DFT results

Q: What does r2SCAN give for AlIn2MnS6 (C2/c)?
A: The total magnetic moment is 0.00 μB/formula unit.

Task: estimate the PBE0 result for TiSnF6 (Fm-3m).
Answer: total magnetic moment 0.00 μB per formula unit